MACE-MPA-0 (machine-learned potential) run on CuAl2 intermetallic (#139) finished: unit cell volume = 87.58 Å³, number of atoms in the cell = 6
HSE run on SnPb3S2Se2 (#65) finished: volume of the conventional unit cell (16 atoms) = 440.2 Å³, volume per atom = 27.51 Å³
PBE+U run on yttrium nickel oxide Y2Ni2O5 (#55) finished: cell volume V = 207.5 Å³, number of formula units Z = 2
r²SCAN run on Zn6SSe5 (#156) finished: unit-cell volume = 266.6 Å³, number of formula units Z = 1, volume per atom = 22.21 Å³
GGA-PBEsol run on SiSSe (#1) finished: unit cell volume = 283.3 Å³, number of formula units Z = 4
r2SCANh run on strontium cadmium beryllium oxide SrCd15Be8O24 (#1) finished: cell volume = 579.8 Å³, number of atoms in the cell = 48
HSE run on Na2In2S3Te (C2) finished: conventional cell volume = 463.5 Å³, number of formula units Z = 2, volume per atom = 28.97 Å³
GGA-PBEsol run on FeCo4 (I4/m) finished: cell volume (10 atoms) = 107.3 Å³
r²SCAN run on SO3 (R-3c) finished: unit cell volume (hexagonal axes) = 184.6 Å³, number of formula units Z = 6
r2SCAN+rVV10 run on KNaAl2Te2S2 (C2/c) finished: volume of the conventional unit cell (64 atoms) = 1864 Å³, volume per atom = 29.12 Å³
DFT-LDA run on ScCoAl2 (P4/mmm) finished: unit cell volume (4 atoms) = 57.83 Å³
r2SCAN+SOC run on Ag4SnIn intermetallic (#123) finished: volume of the conventional unit cell = 117.1 Å³, number of atoms in the cell = 6, volume per atom = 19.51 Å³